Simulation summary

## LaNiCN (space group P4/nmm)
r2SCAN results
optical reflectivity R at 450 nm: 36 %
optical reflectivity R at 550 nm: 31 %
optical reflectivity R at 633 nm: 26 %
optical reflectivity R at 650 nm: 25 %